Calculated properties

Calculations on Au$_{5}$Ni$_{4}$ intermetallic (space group C2/m, monoclinic) (treated as non-magnetic) with SCAN+rVV10 (remark: doubtful) yield a density of states within about 0.4 eV of the Fermi energy of 1.507 states/eV per atom.
Calculations on Co substituting for Rh (14-fold site) in Rh3NiAl4 (space group P4/mmm) (1 in 12) with PBEsol yield a density of states within about 0.4 eV of the Fermi energy of 0.381 states/eV per atom.
Calculations on molybdenum disulfide (space group Pa$\bar{3}$, cubic) (pressure: 2 GPa) with r2SCAN yield a density of states within about 0.4 eV of the Fermi energy of 0.150 states/eV per atom and a highest spin magnetic moment among all atomic sites of 2.087 Bohr magnetons.
With TM, we obtain for Ta$_{5}$Si$_{2}$C$_{7}$ (space group R3m, rhombohedral) (fixed Ge$_{5}$Si$_{2}$C$_{7}$ cell) a density of states within about 0.4 eV of the Fermi energy of 0.672 states/eV per atom.
With HSE12s, we obtain for Ag$_{2}$CuAl$_{9}$ intermetallic (space group P$\bar{3}$, trigonal) a density of states within about 0.4 eV of the Fermi energy of 0.303 states/eV per atom.
Calculations on W$_{4}$Si$_{3}$Ge$_{5}$ (space group Imm2, orthorhombic) with PBEsol yield a density of states within about 0.4 eV of the Fermi energy of 0.217 states/eV per atom.
Calculations on Sn3Ge5 (space group I-42m) with HISS yield a density of states within about 0.4 eV of the Fermi energy of 0.362 states/eV per atom.
Calculations on V$_{6}$RuCo intermetallic (space group Pm$\bar{3}$, cubic) with PBEsol yield a density of states within about 0.4 eV of the Fermi energy of 0.916 states/eV per atom.
With HSE06, we obtain for a nickel dopant on a chromium site (NiCr) (site 1 of 2) in molybdenum chromium carbide MoCrC$_{2}$ (space group P$\bar{3}$m1, trigonal) (substitution level 1/8) a density of states within about 0.4 eV of the Fermi energy of 0.300 states/eV per atom.
Calculations on a neutral vacant aluminum site (VAl) (6-fold site) in Sc$_{3}$CoAl$_{5}$ intermetallic (space group Amm2, orthorhombic) (36-atom supercell) with r2SCAN yield a density of states within about 0.4 eV of the Fermi energy of 0.598 states/eV per atom.
Calculations on Pt substituting for Pd (next to 3 La and 6 Zn) in La3Pd4Zn4 (space group C2/m) (1 in 12) with PBEsol yield a density of states within about 0.4 eV of the Fermi energy of 0.546 states/eV per atom.
Calculations on NbTi$_{3}$SiC$_{2}$ (space group Cmcm, orthorhombic) with PBEsol yield a density of states within about 0.4 eV of the Fermi energy of 0.415 states/eV per atom, a modulus of rigidity (Hill average) of 121.0 GPa, a Young's modulus E in the Hill approximation of 303.6 GPa, a VRH Poisson's ratio of 0.255, a longitudinal wave velocity of the polycrystalline aggregate of 8.234 km/s and a transverse wave speed c$_{T}$ in a polycrystalline solid of 4.722 km/s.
With PBEsol, we obtain for Ti3TaRu4 (space group P4/mmm) a density of states within about 0.4 eV of the Fermi energy of 0.620 states/eV per atom.
Calculations on the francium vanadium telluride FrVTe$_{2}$ (space group C2/c, monoclinic) with PBEsol (remark: doubtful: the moment doesn't fit the electron count, so bands are partly filled on this k-mesh) yield a density of states within about 0.4 eV of the Fermi energy of 0.706 states/eV per atom, a spin polarisation in the vicinity of the Fermi level of -1.44 % and a highest spin magnetic moment among all atomic sites of 0.532 Bohr magnetons.
With HISS, we obtain for NbCo$_{6}$Cu$_{5}$ intermetallic (space group Cmmm, orthorhombic) (fixed NbCo$_{6}$Al$_{5}$ cell) a density of states within about 0.4 eV of the Fermi energy of 0.317 states/eV per atom, a spin polarisation in the vicinity of the Fermi level of 4.30 % and a highest spin magnetic moment among all atomic sites of 2.222 Bohr magnetons.
Calculations on the hafnium zirconium cadmium carbide HfZrCdC (space group Amm2, orthorhombic) ((1,1) superlattice) with r2SCAN yield a density of states within about 0.4 eV of the Fermi energy of 0.372 states/eV per atom.
With PBEsol, we obtain for Mn5B2 (space group C2/c) a density of states within about 0.4 eV of the Fermi energy of 1.090 states/eV per atom, a spin polarisation in the vicinity of the Fermi level of 8.20 %, a modulus of rigidity (Hill average) of 113.9 GPa, a Young's modulus E in the Hill approximation of 299.8 GPa, a highest spin magnetic moment among all atomic sites of 1.041 Bohr magnetons and a VRH Poisson's ratio of 0.316.
With SG4, we obtain for a neutral vacant platinum site (VPt) (11-fold site) in Pt$_{5}$AlSn intermetallic (space group P4/mmm, tetragonal) (28-atom supercell) a density of states within about 0.4 eV of the Fermi energy of 0.513 states/eV per atom.
Calculations on a neutral W vacancy in WZn6 (space group Fm-3m) (28-atom cell) with HSE06 yield a density of states within about 0.4 eV of the Fermi energy of 0.233 states/eV per atom.
With r2SCAN, we obtain for an iron dopant on a tin site (FeSn) (next to 6 Te) in SnZrS$_{2}$Te$_{2}$ (space group P3m1, trigonal) (substitution level 1/8) a density of states within about 0.4 eV of the Fermi energy of 0.344 states/eV per atom, a spin polarisation in the vicinity of the Fermi level of -5.52 %, a total spin magnetic moment of the cell of 3.071 Bohr magnetons and a highest spin magnetic moment among all atomic sites of 3.077 Bohr magnetons.
With r2SCAN+SOC, we obtain for a hafnium dopant on a tantalum site (HfTa) in TaNbMo$_{2}$ intermetallic (space group P4/mmm, tetragonal) (substitution level 1/8) a density of states within about 0.4 eV of the Fermi energy of 0.736 states/eV per atom.
With r2SCAN, we obtain for IrB3 (space group P63/mmc) a density of states within about 0.4 eV of the Fermi energy of 0.386 states/eV per atom.
Calculations on a neutral Al-on-W antisite (site 3 of 4) in NbW4AlN6 (space group P3m1) (48-atom cell) with HISS yield a density of states within about 0.4 eV of the Fermi energy of 0.395 states/eV per atom.
With AM05, we obtain for L12 Pd$_{3}$Ti (remark: doubtful: the average over energy may be far from the value at the Fermi level itself, and can even change the other way) a density of states within about 0.4 eV of the Fermi energy of 0.887 states/eV per atom.